At the r²SCAN level, Ti₂Nb₃W₅Si₈N₂₂ (space group #187) shows a formation energy with respect to competing phases of 28 meV atom⁻¹, an E_coh of 6.45 eV/atom and a total DOS at the Fermi energy of 0.13 per eV per atom.

According to r²SCAN, SrCeBiAuO₆ (space group #6) (remark: with spin-orbit coupling) has a formation energy with respect to competing phases of 83 meV atom⁻¹.

According to r2SCAN+rVV10, DyBiSe₃ (space group #62) has a formation energy with respect to competing phases of 15 meV atom⁻¹.

At the r²SCAN level, Fe3Ni12Rh (space group P4/mmm) shows a formation energy with respect to competing phases of 7 meV atom⁻¹, an E_coh of 4.78 eV/atom and a total DOS at the Fermi energy of 0.70 per eV per atom.

At the r²SCAN level, ordered K₃Ta₁.₅Nb₁.₅O₁₂B₂ (space group #189) shows a formation energy with respect to competing phases of 1 meV atom⁻¹.

According to r²SCAN, FeSb3 (space group Im-3) (remark: with spin-orbit coupling) has a formation energy with respect to competing phases of 52 meV atom⁻¹.

At the r²SCAN level, Hf₃NiPt₂ (space group #63) shows a formation energy with respect to competing phases of 23 meV atom⁻¹ and a total DOS at the Fermi energy of 0.50 per eV per atom.

According to r²SCAN, Sr₄CaSi₂ (space group #12) has a formation energy with respect to competing phases of 17 meV atom⁻¹.

At the r2SCAN+rVV10 level, Bi₃SbS₆ (space group #6) shows a formation energy with respect to competing phases of 29 meV atom⁻¹.

According to r²SCAN, TaOBr₃ (space group #11) has a formation energy with respect to competing phases of 7 meV atom⁻¹.